First-principles data

formula; space group; method; result
Ti8C2N; C2/m; DFT-r2SCAN; "unit cell volume 305.1 Å³; number of formula units Z 2"
KZr2N3; P-3m1; DFT-r2SCAN; "unit cell volume 85.50 Å³; number of formula units Z 1; volume per atom 14.25 Å³"
rocksaline MgMoN2; -; r²SCAN+rVV10; unit cell volume (Z = 2) 76.72 Å³
Sr2Pd6Ga; C2/m; DFT-r2SCAN; "unit cell volume (18 atoms) 344.4 Å³; volume per atom 19.14 Å³"
tetragonal ordered Sc2Zr0.5Ti0.5In3; I4/mmm, #139; HISS; unit cell volume (24 atoms) 522.5 Å³
rhombohedral bismuth antimonide; R3m, #160; DFT-r2SCAN; "unit cell volume (hexagonal axes) 205.1 Å³; number of formula units Z 3"
tetragonal CaCuNiP2; I-4m2, #119; DFT-PBEsol; unit cell volume (Z = 2) 143.0 Å³
12R-Rb2LiFeF6; -; r²SCAN+U; "unit cell volume (hexagonal axes) 855.0 Å³; number of atoms in the cell 60"
tetragonal Ag2CdGeO4; I-4, #82; DFT-r2SCAN; unit cell volume (16 atoms) 223.4 Å³
tetragonal Ti4C5; I4/m, #87; MACE-MPA-0 (machine-learned potential); "unit cell volume 199.8 Å³; number of formula units Z 2; volume per atom 11.10 Å³"
tetragonal EuY2O4I; P4/mmm, #123; MACE-MPA-0 (machine-learned potential); "unit cell volume 149.7 Å³; number of formula units Z 1; volume per atom 18.71 Å³"
monoclinic Al3C2; C2/c, #15; DFT-r2SCAN; unit cell volume (Z = 32) 1923 Å³
Ni4RuAlTe2; I4/mmm; DFT-r2SCAN; "unit cell volume (16 atoms) 278.9 Å³; volume per atom 17.43 Å³"
monoclinic MgTiNb2S6; Cm, #8; DFT-r2SCAN; "unit cell volume 378.2 Å³; number of formula units Z 2"
BiTiO3; Pm-3m; DFT-PBEsol; "unit cell volume (5 atoms) 60.46 Å³; volume per atom 12.09 Å³"
trigonal Zr2TiRh9; P-3m1, #164; GAM; "unit cell volume 183.8 Å³; number of formula units Z 1"
monoclinic YZr5; Cm, #8; DFT-r2SCAN; unit cell volume (Z = 2) 295.8 Å³
hexagonal americium trichloride; P63/m, #176; DFT-PBEsol; unit cell volume (Z = 2) 191.5 Å³
orthorhombic Cu3In2Sb; Amm2, #38; DFT-r2SCAN; "unit cell volume 225.1 Å³; number of formula units Z 2; volume per atom 18.76 Å³"
CoCu2Al4; Cm; EAM (force field); "unit cell volume 204.2 Å³; number of atoms in the cell 14"
ilmenite-type zinc metatitanate; R-3, #148; DFT-PBEsol; unit cell volume (hexagonal axes, Z = 6) 307.0 Å³
trigonal CoNiCu; P3m1, #156; EAM (force field); unit cell volume (Z = 1) 33.78 Å³
perovskite lanthanum scandium oxide; -; DFT-r2SCAN; "unit cell volume 266.4 Å³; number of atoms in the cell 20"
kusachiite (copper bismuthate); -; r²SCAN+U; unit cell volume (Z = 4) 423.1 Å³